Computed values

Calculations on CoTe2I in P-1 with r²SCAN+rVV10 yield an interband contribution to ε2 at 0.5 eV of 34, an interband contribution to ε2 at 0.75 eV of 21, an interband contribution to ε2 at 1 eV of 15, an interband contribution to ε2 at 1.25 eV of 15, an interband contribution to ε2 at 1.5 eV of 15 and an interband contribution to ε2 at 2 eV of 15.
Calculations on La2NSe in R-3m with r²SCAN yield a shear elastic modulus of 46.7 GPa, a modulus of elasticity in tension of 120 GPa, a Poisson's coefficient ν of 0.29, a crystal density of 6.67 g/cm³, an inverse volume compressibility of 95.1 GPa and an elastic anisotropy index Aᵁ of 0.50.
With r²SCAN+rVV10 with HSE06 band edges, we obtain for a N-for-Sb substitution (NSb) in RbSb2 in C2/m (Wyckoff position 4i (0.1, 0, 0.61), at the chemical potential limit that most favours the defect) (remark: further charges may be stable) a defect formation enthalpy with the Fermi energy at midgap of 2.97 eV.
With mBJ, we obtain for Be4IrAl in F-43m a directional harmonic mean hole mass ⟨1/mh*⟩⁻¹ of 0.278 m_e and a median optical transition energy E_med of 3.732 eV.